Computed values

LAK gives TiIrZn₂ [No. 216] a conventional cell volume (Z = 4) of 236.2 Å³.
HSE gives Mg₆Hf₉N₁₆ [No. 121] a cell volume V of 720.4 Å³ and a number of atoms in the cell of 62.
r²SCAN gives Hg₄SeTe₃ [No. 160] a unit cell volume (hexagonal axes, 24 atoms) of 815.6 Å³ and a volume per atom of 33.98 Å³.
GGA-PBEsol predicts that Zr₂WMo₃N₆ [No. 156] has a unit-cell volume of 126.0 Å³ and a number of atoms in the cell of 12.
HSE06+D3 gives B2 YRh a unit cell volume of 37.62 Å³ and a number of atoms in the cell of 2.
SevenNet-l3i5 (machine-learned potential) gives Hf₂GeO₆ [No. 71] a unit cell volume (18 atoms) of 188.2 Å³.
r²SCAN gives dysprosium(III) sulfide (Dy₂S₃) [No. 148] a volume of the conventional unit cell (hexagonal axes, Z = 6) of 789.0 Å³.
SevenNet-0+D3(BJ) (machine-learned potential) predicts that BeMn3Se4 [Cm] (remark: doubtful) has a volume of the unit cell of 357.3 Å³ and a number of formula units Z of 2.
PET-OMat-S (machine-learned potential) gives Ni2HgSn [P6mm] a cell volume of 210.9 Å³, a number of formula units Z of 3 and a volume per atom of 17.58 Å³.
r²SCAN gives Hg₃ZnSTe₃ [No. 160] a volume of the conventional unit cell (hexagonal axes) of 752.6 Å³, a number of formula units Z of 3 and a volume per atom of 31.36 Å³.
r2SCAN+rVV10 gives Ba₅YO₆ [No. 12] a unit-cell volume of 463.2 Å³ and a number of formula units Z of 2.
BEEF-vdW predicts that Ba₄Zr₃PbO₁₂ [No. 229] has a cell volume of 620.2 Å³, a number of formula units Z of 2 and a volume per atom of 15.51 Å³.
r²SCAN predicts that NbAl4 [I4/m] has a conventional cell volume of 160.4 Å³ and a number of formula units Z of 2.
r²SCAN gives Mg₃Zr₅ [No. 25] a cell volume V of 183.5 Å³ and a number of atoms in the cell of 8.
rVV10 predicts that GeY₃SbS₇ [No. 156] has a cell volume V of 298.5 Å³ and a number of formula units Z of 1.
r²SCAN predicts that FeCr₂Se₄ [No. 12] has a unit-cell volume of 271.9 Å³ and a number of atoms in the cell of 14.